Calculations on Zr5Au3B (space group P6_3/mcm) with r2SCAN yield a nearest neighbours (Zr–B) of 2.41 Å, a nearest neighbours (Zr–Zr) of 2.72 Å and a nearest neighbours (Zr–Au) of 2.91 Å. With r2SCAN, we obtain for Hf2CoCuGe2 (space group P3m1) a nearest neighbours (Co–Ge) of 2.44 Å, a nearest neighbours (Cu–Ge) of 2.44 Å, a nearest neighbours (Hf–Co) of 2.57 Å and a nearest neighbours (Hf–Cu) of 2.66 Å. Calculations on Cs3BiF (space group P2_1/c) with r2SCAN+rVV10 yield a nearest neighbours (Cs–F) of 2.84 Å and a nearest neighbours (Bi–Bi) of 3.10 Å. Calculations on Ti2Nb2Ir (space group I4/mmm) with r2SCAN yield a nearest neighbours (Ti–Ir) of 2.72 Å and a nearest neighbours (Nb–Nb) of 2.78 Å. Calculations on Cs3CeNp3S8 (space group R-3m) with r2SCAN+rVV10 yield a nearest neighbours (Np–S) of 2.79 Å, a nearest neighbours (Ce–S) of 2.81 Å and a nearest neighbours (Cs–S) of 3.51 Å. Calculations on Hf8CN4 (space group R-3m) with r2SCAN yield a nearest neighbours (Hf–N) of 2.23 Å and a nearest neighbours (Hf–C) of 2.27 Å. With r2SCAN, we obtain for Sr2Pt5Ge3 (space group Ibam) a nearest neighbours (Pt–Ge) of 2.46 Å and a nearest neighbours (Sr–Pt) of 3.18 Å. With r2SCAN, we obtain for Ti2Pd2InSb (space group I-42d) a nearest neighbours (Pd–Sb) of 2.65 Å, a nearest neighbours (Ti–Pd) of 2.66 Å and a nearest neighbours (Pd–In) of 2.70 Å. Calculations on TlCuMnS2 (space group I-4m2) with r2SCAN yield a nearest neighbours (Cu–S) of 2.39 Å, a nearest neighbours (Mn–S) of 2.39 Å and a nearest neighbours (Tl–S) of 3.41 Å. With r2SCAN, we obtain for Chevrel-phase TlMo6S8 a nearest neighbours (Mo–S) of 2.38 Å and a nearest neighbours (Tl–S) of 2.91 Å. With r2SCAN, we obtain for Cu6TiTaS8 (space group P-4m2) a nearest neighbours (Ti–S) of 2.26 Å, a nearest neighbours (Ta–S) of 2.30 Å and a nearest neighbours (Cu–S) of 2.33 Å. Calculations on LaPtGa5 (space group P4/mmm) with r2SCAN yield a nearest neighbours (Pt–Ga) of 2.60 Å, a nearest neighbours (Ga–Ga) of 2.71 Å and a nearest neighbours (La–Ga) of 3.10 Å.